compound	space group	functional	result
ordered Rb0.5Na0.5N3	Pnma	r2SCAN+rVV10	unit cell volume (32 atoms) 608.3 Å³
La-Pd-Al compound LaPd2Al3	P6/mmm	HSE06	cell volume V 111.5 Å³; number of atoms in the cell 6
Sn	Pm-3m	r2SCAN	cell volume V (1 atom) 28.54 Å³; volume per atom 28.54 Å³
InSc2AlS6	R3	PBEsol	unit cell volume (hexagonal axes) 600.4 Å³; number of formula units Z 3
Ba2PbThO6	P21/c	r2SCAN	unit cell volume (Z = 2) 340.4 Å³
indium scandium thallium selenide (InScTl2Se4)	P2/m	r2SCAN	volume of the conventional unit cell 215.0 Å³; number of formula units Z 1; volume per atom 26.88 Å³
SnSeN2S	I-4m2	PBEsol	volume of the unit cell 154.1 Å³; number of formula units Z 2
strontium iron hafnium oxide (SrFe2HfO6)	P4/mmm	MACE-MPA-0 (machine-learned potential)	volume of the unit cell 115.4 Å³; number of atoms in the cell 10
ordered Ba0.8Sr0.2O	I4/mmm	SevenNet-0 (machine-learned potential)	conventional cell volume (20 atoms) 425.0 Å³; volume per atom 21.25 Å³
ZrWGeSi3	P4mm	PET-OMAD-S (machine-learned potential)	cell volume 90.59 Å³; number of formula units Z 1
ordered Ga0.25Al0.75P0.5Sb0.5	Cm	PET-OMat-S (machine-learned potential)	unit cell volume (16 atoms) 402.9 Å³
europium monoxide	Fm-3m	AM05	unit cell volume 123.0 Å³; number of formula units Z 4
Cr-Al compound Cr7Al2	P-3m1	HSE06	unit cell volume (9 atoms) 105.7 Å³; volume per atom 11.75 Å³
bismuth oxysulfide	Cmce	r2SCAN+rVV10	volume of the unit cell 351.4 Å³; number of atoms in the cell 20; volume per atom 17.57 Å³
strontium carbonate	R32	r2SCAN	unit cell volume (hexagonal axes) 218.1 Å³; number of formula units Z 3; volume per atom 14.54 Å³
Li2ZrI6	R-3	rVV10	volume of the conventional unit cell (hexagonal axes, Z = 3) 918.8 Å³
ytterbium cadmium sulfide (Yb2CdS4)	Fd-3m	PBE+D3	unit cell volume (Z = 8) 1352 Å³
ordered Hf0.25Zr0.75O2	P2/m	GAM	conventional cell volume 156.6 Å³; number of atoms in the cell 12
Ga2Al2PNSb2	P2	MACE-MPA-0 (machine-learned potential)	unit cell volume 172.4 Å³; number of formula units Z 1
PbGeSi6	Cm	HISS	cell volume V 353.5 Å³; number of atoms in the cell 16
ScSb3S3Te3	Pm	r2SCAN+D3(BJ)	unit cell volume 289.2 Å³; number of atoms in the cell 10
Si2CGe	Fmm2	BEEF-vdW	unit cell volume (Z = 4) 267.8 Å³; volume per atom 16.74 Å³
Sc8As3PSb4	I4/mmm	r2SCAN	cell volume 731.0 Å³; number of atoms in the cell 32
Sc6IrCo	I4/mmm	PET-OMat-S (machine-learned potential)	unit-cell volume (16 atoms) 332.2 Å³